First-principles data

- CuAu-type InGaAs2: LAK theoretical LAK direct–fundamental gap difference 0.00 eV
- lithium calcium yttrium bromide (LiCaYBr6) in P-31c, interstitial H atom: r2SCAN+rVV10 with HSE06 band edges trap level E_t − E_v (1+/1-) 2.94 eV, trap depth E_c − E_t (1+/1-) 2.28 eV
- MgMn6SiO12 in I41/acd: r2SCAN+U magnetization 1.35 T
- GaAlB2N4 in Pm: HSE06 hybrid DFT electron effective mass m* 0.73 mₑ